DFT results

[r²SCAN+rVV10] Ca₃La₂UP₆ in C2/m: mean Bader basin volume (Ca) = 14.2 Å³, mean Bader basin volume (La) = 21.7 Å³, mean Bader basin volume (U) = 19.4 Å³, mean Bader basin volume (P) = 32.6 Å³
[DFT-r2SCAN] Hf3ZrRh2 in P4/mmm: volume = 18.9 Å³/atom
[r²SCAN+rVV10 shifted to the HSE06 gap] Rb₂Cd₅As₄ in Cmcm: calculated onset above band gap = 0.11 eV, onset of direct absorption at 10 per μm = 1.59 eV, direct absorption at 589 nm = 30 per μm, efficiency of an ideal solar cell 0.5 μm thick by direct absorption = 9.3 %
[r²SCAN+rVV10] Ac₂AgUS₆ in R3: sizes of spin moments (with spin-orbit coupling, U) = 1.08 μB
[r²SCAN+rVV10 with HSE06 band edges] Cd3BeTe4 in I-42m, Dy on Cd's site, site 2a at 0 0 0 (remark: further charges may be stable; 4f levels left out): transition level above valence band (+1/-1) = 1.97 eV, transition level below conduction band (+1/-1) = 0.09 eV
[r²SCAN+rVV10] Tl2NbBr2Cl4 in C2/m: mean electron effective mass = 2.20 m_e
[r²SCAN+rVV10] Sb₂TeSe₂ in R3̄m: formation energy = -0.19 eV/atom
[MGGAC] V₂CN in P3m1, in the unit cell of Ta₂CN: density of states within about 0.2 eV of the Fermi level = 0.623 states/eV per atom, mean Fermi velocity = 1.322 10⁵ m/s, spin polarisation near the Fermi level = 99.99 %, largest spin moment on one atom = 1.976 μB
[DFT-r2SCAN] RbLi6OsO6 in R-3m: mean electron effective mass = 45.00 m_e
[DFT-HSE06] Y4InAl in P-6m2: lowest optical phonon at the zone centre (negative if imaginary) = 71.38 cm⁻¹
[r²SCAN+D3(BJ)] BiNO₄ in Aem2, two-dimensional (2D) nanosheet, thickness of 2 layers: cleavage energy = 0.27 J/m2
[DFT-r2SCAN] 2H delafossite copper(I) gallium oxide, temperature: 600 K: lattice thermal conductivity (a) = 10 W/(m K), lattice thermal conductivity (b) = 10 W/(m K), lattice thermal conductivity (c) = 19 W/(m K)
[DFT-r2SCAN] PuRhGa in P6̄2m: largest spin moment within a sphere = 4.71 μB
[r²SCAN+U] BaNi₂F₆ in P3̄1m: mean electron effective mass = 13.00 m_e
[r²SCAN+rVV10] Sr6Sb2AsP in P21/c: shear modulus = 17.2 GPa, Young's modulus = 44.3 GPa, Poisson ratio = 0.29, density = 3.95 g/cm³, hydrostatic bulk modulus = 34.3 GPa, universal anisotropy index = 0.22
[DFT-r2SCAN] Ta₃Nb₂W in Cmmm: lattice constant a = 4.641 Å, lattice constant b = 13.95 Å, lattice constant c = 3.262 Å, density = 14.35 g/cm³, mean distance to the nearest neighbour = 2.812 Å
[r²SCAN+rVV10 shifted to the HSE06 gap] Sr₅CaSb₄ in C2/m: refractive index at 589 nm (at 22° from c) = 3.34, refractive index at 589 nm (at 20° from a) = 3.61, refractive index at 589 nm (along b) = 3.75
[r²SCAN + spin-orbit coupling] CoNi₄Ga₅ in P4/mmm: spin magnetisation = 0.09 T
[r²SCAN+rVV10] monolayer Sb₂Te₂Se stacked on monolayer HfNBr: binding energy = 13.7 meV/Å², spacing = 3.66 Å, interface dipole = 0.0727 eV
[rev-vdW-DF2] Ge₂Sn₂S₃Se in R3m: calculated smallest direct gap = 0.348 eV
[DFT-r2SCAN] BaLuTe2H in P4/mmm, on the lattice of BaLuTe2F: elastic constant C33 = 74.24 GPa, elastic constant C44 = 16.50 GPa, Poisson's ratio (Hill average) = 0.237, longitudinal speed of sound in a polycrystal = 3.459 km/s, transverse speed of sound in a polycrystal = 2.032 km/s, elastic Debye temperature = 214.2 K
[DFT-r2SCAN] Tb3Ag3Ga8 in Immm: interband ε2 (0.5 eV) = 51, interband ε2 (0.75 eV) = 40, interband ε2 (1 eV) = 36, interband ε2 (1.25 eV) = 36, interband ε2 (1.5 eV) = 33, interband ε2 (2 eV) = 33
[r²SCAN+rVV10] KAgTe in P6₃/mmc, temperature: 300 K: lattice thermal conductivity = 1.4 W/(m K), isotopically pure lattice thermal conductivity = 1.4 W/(m K), lattice thermal conductivity in 100 nm grains = 1.0 W/(m K), lattice thermal diffusivity = 1.1 mm²/s, isochoric heat capacity = 1.32 MJ/(m³ K), heat capacity weighted anharmonic linewidth percent of frequency = 5.3
[DFT-r2SCAN] Hf₂CuB₂ in Cmmm: unscreened plasma energy of free electrons = 4.59 eV, least unscreened plasma energy over polarisations = 4.20 eV, lowest plasmon = 19.79 eV, sunlight absorbed by an opaque piece = 49 %, daylight through a 10 nm film = 38 %, width of hyperbolic range = 0.00 eV